DFT results

formula, symmetry, system, theory, result
tetragonal AgCl₄Rb₂, P4/mmm, -, r2SCAN+rVV10, maximum atomic magnetic moment μ_max 0.35 Bohr magnetons; magnetisation μ0M 0.00 T; magnetic energy difference ΔE = E_other − EFM (lowest-energy other order) -23 meV per magnetic atom
orthorhombic FIn₂Na₄, Cmmm, -, r2SCAN meta-GGA, mean atomic volume 23.2 Å3/atom
tetragonal HfTcZr, I4mm, -, r2SCAN meta-GGA, mean atomic volume 19.5 Å3/atom
tetragonal SrTe₂, I4/mcm, -, r2SCAN meta-GGA, theoretical density 5.39 g/cm3; cohesive energy of the solid 3.45 eV/atom
orthorhombic Br₄GaRb, Pnma, -, r2SCAN+rVV10, net magnetic moment μ 0.00 μ_B/atom
InGaSeTe, R3m, -2.4% biaxial strain in the (0001) plane, r2SCAN+rVV10, theoretical energy gap 1.02 eV
Li8Te3S, Pm-3m, -, DFT (PBEsol), compression modulus 30 GPa
cubic lithium iodide (LiI), Fm-3m, -, mBJ, me* 0.60 m_0